Computed values

Ge18Si16Te46.9Se19.1 glass by r²SCAN+D3 (remark: a learned potential made the glass) -> formation energy -0.062 eV/atom
Ca2Zn (space group I4/mcm) by r²SCAN+rVV10 (remark: doubtful) -> D(E) averaged from about 0.4 eV below to about 0.4 eV above EF 0.800 states/eV per atom